anti-ThCr2Si2-type Er2BiO2 [I4/mmm] by r2SCAN => hyperbolic spectral bandwidth Δ(ħω) 2.02 eV, mean imaginary dielectric constant ε₂ due to interband transitions at wavelengths of 800 to 2500 nm 2.3
CuRh(SO4)2 [C2/m, monoclinic] by r2SCAN => partial DOS of Cu 3d states at E_F per eV and Cu atom 0.64, partial DOS of Rh 4d states at E_F per eV and Rh atom 0.15, partial DOS of S 3p states at E_F per eV and S atom 0.007, partial DOS of O 2p states at E_F per eV and O atom 0.018
Ba3MgTiWO9 [P6_3mc, hexagonal] by r2SCAN (remark: signs depend on the cell's orientation) => piezoelectric stress constant (e15) -0.03 C/m², piezoelectric stress constant (e31) -0.02 C/m², piezoelectric stress constant (e33) 0.30 C/m²
cadmium germanium nitride [I-42d, tetragonal], In at the Cd position, in equilibrium with the phases into which the crystal would decompose by r²SCAN with HSE06 band edges => energy of defect formation with the Fermi level at the gap centre -1.07 eV
SrS(100) on top of InP(110), coincidence cell 2 by r²SCAN+rVV10 => work of separation 0.371 J/m², shortest interfacial contact distance 2.72 Å, interfacial dipole energy -0.941 eV
Ba2Pt4InSb3 [P-4m2, tetragonal] by r2SCAN => intraband plasma frequency 4.17 eV, r.m.s. Fermi speed 5.41 ×10⁵ m/s, electrical resistivity times electron MFP 16.6 ×10⁻¹⁶ Ω m², lowest free-carrier plasma energy 3.18 eV, largest intraband plasma frequency 4.58 eV, resistivity–mean free path product along the best axis 13.4 ×10⁻¹⁶ Ω m²
Ni2InSb [P-6m2, hexagonal] by LDA => heat of formation -0.19 eV atom⁻¹
FePd3Al4 [P4/mmm] by r2SCAN => shear modulus μ 72.1 GPa, tensile modulus 188 GPa, Poisson's ratio (μ) 0.30, theoretical density 7.34 g/cm^3, bulk modulus under hydrostatic loading 158 GPa, universal elastic anisotropy index 1.0
IrSbTe [P213] by HSE06 + SOC => S_undoped(600 K) with DOS scattering -47 μV/K, S_undoped(900 K) with DOS scattering -108 μV/K
CrPtB [Cmcm, orthorhombic] by r2SCAN => ⟨μ_spin(Cr)⟩ including induced moments 2.49 μB
Pb3GaCl7 [C2/m, monoclinic] by r²SCAN+rVV10 => hole effective mass along the b axis 0.97 m₀, effective mass of holes in the [101] direction 1.6 m₀, hole mass m_h at 15 degrees from [10−1] 4.4 m₀
ordered Mg0.5Cd0.5Te [P-4m2, tetragonal], neutral vacant Te site, Te-rich by r²SCAN+rVV10 => defect formation energy (no ionic relaxation) 4.10 eV, variation of the total magnetic moment 0.0 μB